Simulation summary

DFT (r2SCAN) predicts that RbScHBP2O9 in P-1, triclinic has a heat capacity at 50 K and constant volume of 39 J/(mol K), a heat capacity at 100 K and constant volume of 92 J/(mol K), a heat capacity at 200 K and constant volume of 172 J/(mol K), a heat capacity at 298 K and constant volume of 226 J/(mol K), a heat capacity at 600 K and constant volume of 309 J/(mol K) and a heat capacity at 1000 K and constant volume of 344 J/(mol K). DFT (r2SCAN) gives SrSbO2Cl in Cmcm a heat capacity at 50 K and constant volume of 29.5 J/(mol K), a heat capacity at 100 K and constant volume of 61.5 J/(mol K), a heat capacity at 200 K and constant volume of 93.0 J/(mol K), a heat capacity at 298 K and constant volume of 107.0 J/(mol K), a heat capacity at 600 K and constant volume of 119.5 J/(mol K) and a heat capacity at 1000 K and constant volume of 123.0 J/(mol K). DFT (r2SCAN) gives Sr2In2O5 in C2/m, monoclinic a heat capacity at 50 K and constant volume of 35.1 J/(mol K), a heat capacity at 100 K and constant volume of 93.6 J/(mol K), a heat capacity at 200 K and constant volume of 161.1 J/(mol K), a heat capacity at 298 K and constant volume of 189.9 J/(mol K), a heat capacity at 600 K and constant volume of 214.2 J/(mol K) and a heat capacity at 1000 K and constant volume of 220.5 J/(mol K). r2SCAN+U predicts that fergusonite cerium niobate (CeNbO4) has a heat capacity at 50 K and constant volume of 21.0 J/(mol K), a heat capacity at 100 K and constant volume of 54.0 J/(mol K), a heat capacity at 200 K and constant volume of 95.4 J/(mol K), a heat capacity at 298 K and constant volume of 116.4 J/(mol K), a heat capacity at 600 K and constant volume of 139.2 J/(mol K) and a heat capacity at 1000 K and constant volume of 145.8 J/(mol K). DFT (r2SCAN) predicts that TlTaWO6 in Ima2, orthorhombic has a heat capacity at 50 K and constant volume of 46.8 J/(mol K), a heat capacity at 100 K and constant volume of 86.4 J/(mol K), a heat capacity at 200 K and constant volume of 142.2 J/(mol K), a heat capacity at 298 K and constant volume of 172.8 J/(mol K), a heat capacity at 600 K and constant volume of 207.0 J/(mol K) and a heat capacity at 1000 K and constant volume of 217.8 J/(mol K). DFT (r2SCAN) predicts that Sc4As3S in Cmmm, orthorhombic has a heat capacity at 50 K and constant volume of 34.4 J/(mol K), a heat capacity at 100 K and constant volume of 108.0 J/(mol K), a heat capacity at 200 K and constant volume of 168.0 J/(mol K), a heat capacity at 298 K and constant volume of 184.8 J/(mol K), a heat capacity at 600 K and constant volume of 196.0 J/(mol K) and a heat capacity at 1000 K and constant volume of 198.4 J/(mol K). DFT (r2SCAN) gives Nb2RuB2 in P4/mnc, tetragonal a heat capacity at 50 K and constant volume of 12.0 J/(mol K), a heat capacity at 100 K and constant volume of 43.0 J/(mol K), a heat capacity at 200 K and constant volume of 80.5 J/(mol K), a heat capacity at 298 K and constant volume of 99.0 J/(mol K), a heat capacity at 600 K and constant volume of 117.0 J/(mol K) and a heat capacity at 1000 K and constant volume of 122.0 J/(mol K). r2SCAN+U predicts that Ba3CaFe2O9 in P63/mmc has a heat capacity at 50 K and constant volume of 63 J/(mol K), a heat capacity at 100 K and constant volume of 142 J/(mol K), a heat capacity at 200 K and constant volume of 248 J/(mol K), a heat capacity at 298 K and constant volume of 300 J/(mol K), a heat capacity at 600 K and constant volume of 351 J/(mol K) and a heat capacity at 1000 K and constant volume of 366 J/(mol K). r2SCAN+rVV10 gives C4H9NaO7 in P-1, triclinic a heat capacity at 50 K and constant volume of 52 J/(mol K), a heat capacity at 100 K and constant volume of 116 J/(mol K), a heat capacity at 200 K and constant volume of 191 J/(mol K), a heat capacity at 298 K and constant volume of 246 J/(mol K), a heat capacity at 600 K and constant volume of 351 J/(mol K) and a heat capacity at 1000 K and constant volume of 418 J/(mol K). r2SCAN+U+rVV10 gives Rb2LiNiCl6 in P-3m1, trigonal a heat capacity at 50 K and constant volume of 96 J/(mol K), a heat capacity at 100 K and constant volume of 171 J/(mol K), a heat capacity at 200 K and constant volume of 222 J/(mol K), a heat capacity at 298 K and constant volume of 236 J/(mol K), a heat capacity at 600 K and constant volume of 246 J/(mol K) and a heat capacity at 1000 K and constant volume of 248 J/(mol K). DFT (r2SCAN) gives La3Si2O8Cl in C2/c, monoclinic a heat capacity at 50 K and constant volume of 55 J/(mol K), a heat capacity at 100 K and constant volume of 127 J/(mol K), a heat capacity at 200 K and constant volume of 211 J/(mol K), a heat capacity at 298 K and constant volume of 258 J/(mol K), a heat capacity at 600 K and constant volume of 316 J/(mol K) and a heat capacity at 1000 K and constant volume of 336 J/(mol K). DFT (r2SCAN) predicts that CaPt3O6 in Cmmm, orthorhombic has a heat capacity at 50 K and constant volume of 26 J/(mol K), a heat capacity at 100 K and constant volume of 70 J/(mol K), a heat capacity at 200 K and constant volume of 140 J/(mol K), a heat capacity at 298 K and constant volume of 183 J/(mol K), a heat capacity at 600 K and constant volume of 229 J/(mol K) and a heat capacity at 1000 K and constant volume of 241 J/(mol K).